1. Tl2Zr(BO3)2 in R-3m: r²SCAN+rVV10 shifted to the HSE06 gap RI at 589 nm (polarization ⊥ c) 2.17, RI at 589 nm (along c) 2.04
2. C24H16Cl2Cu2N2O2 in P-1, triclinic: r²SCAN+rVV10 shifted to the HSE06 gap index of refraction at 589 nm along a principal axis tilted 23° from a 1.68, refractive index at 36° from [001] at a wavelength of 589 nm 2.32, real part of the refractive index at 589 nm with the electric field 40° off the b axis 2.93
3. CeCdI6 in P-31m, trigonal: r²SCAN+rVV10 shifted to the HSE06 gap RI at 589 nm (polarization ⊥ c) 2.90, RI at 589 nm (along c) 2.69
4. C8H6Br2CdN4 in Cmcm: r²SCAN+rVV10 shifted to the HSE06 gap refractive index for 589 nm light polarised parallel to the a-axis 2.10, RI at 589 nm (along b) 2.02, RI at 589 nm (along c) 1.70